Calculated properties

orthorhombic GdReB4 (Pbam) by r²SCAN → quadrupole coupling size (Re) 417 MHz, highest NQR line (Re) 122 MHz
rhombohedral K3Cr(OH)6 (R-3c) by r²SCAN+U → quadrupole coupling size (Cr) 0.022 MHz, highest NQR line (Cr) 0.011 MHz, field gradient Vzz (O) 13.4 ×10²¹ V/m², field gradient's asymmetry (O) 0.38, quadrupole coupling size (O) 8.31 MHz, highest NQR line (O) 2.43 MHz